Calculated properties

[DFT (r2SCAN)] rhombohedral Co₁₅Ti₂Y₂ in R-3m, (10-14)-oriented surface: surface energy = 2.2 J/m²
[r2SCAN+U] orthorhombic VMgSiO₄ in Imma, (120)-oriented surface: surface energy = 1.5 J/m²
[DFT (LDA)] rhombohedral ordered Hg₀.₄Zn₀.₆Se₀.₄Te₀.₆ in R3m, (11-20)-oriented surface, 8.6 Å film (remark: doubtful: it includes the strain energy of another functional's geometry): surface energy = 0.3 J/m²
[r2SCAN+rVV10] Sc2Te in Pnma, (001) surface: surface energy = 1.1 J/m²
[DFT (r2SCAN)] TiCoSi in Pnma, (210) surface: surface energy = 2.4 J/m²
[DFT (r2SCAN)] orthorhombic WGa₂Zn₃Li₆S₁₂ in P222, (013)-oriented surface (remark: perhaps lowered by a distortion): surface energy = 0.5 J/m²
[r2SCAN+SOC] tetragonal In₅Cu in I4/mcm, (100)-oriented surface, 7.0 Å film (remark: doubtful: it includes the strain energy of another functional's geometry): surface energy = 0.5 J/m²
[r2SCAN+rVV10] Tl6SCl4 in P4/mnc, (100) surface, ending in half a plane of Tl2S over Tl: surface energy = 0.3 J/m²